Calculated properties

Q: What does r2SCAN give for TlMnScS3 (Cmcm, orthorhombic)?
A: The net spin moment is 0.00 μB per atom.

Task: estimate the r2SCAN result for La2CrAl3 (P6_3/mmc, hexagonal).
Answer: net spin moment 0.00 μB per atom

Q: What does HSEsol give for Cs16Ag8Sc7GaBr48 (Fm-3m)?
A: The net spin moment is 0.00 μB per atom.

Q: What does PBEsol give for iridium(IV) fluoride (IrF4) (Fdd2, orthorhombic) ((100) in-plane biaxial strain of +1%)?
A: The net spin moment is 0.20 μB per atom.

Q: What does r2SCANh give for LiGaAl3P3S2 (Cmc2_1, orthorhombic)?
A: The net spin moment is 0.00 μB per atom.

Task: estimate the r2SCAN+rVV10 result for SrMnBi2 (I-4m2, tetragonal) (pressure: 6 GPa).
Answer: net spin moment 0.00 μB per atom

Task: estimate the r2SCAN+U result for potassium tetrafluorocobaltate(II) (K2CoF4) (C2/m, monoclinic).
Answer: net spin moment 0.00 μB per atom

Q: What does r2SCAN+U give for NaLa2FeO6 (P21/c)?
A: The net spin moment is 0.00 μB per atom.

Q: What does r2SCAN+SOC give for MnIr2Al3 (P4/mmm, tetragonal)?
A: The net spin moment is 0.37 μB per atom.

Task: estimate the HSE06+D3 result for Mg3AsP (R-3, rhombohedral).
Answer: net spin moment 0.00 μB per atom

Q: What does r2SCAN give for Mn2Pd5Sn (Pbam, orthorhombic)?
A: The net spin moment is 0.00 μB per atom.

Task: estimate the r2SCAN+rVV10 result for K3TaSeS3 (R3c, rhombohedral).
Answer: net spin moment 0.00 μB per atom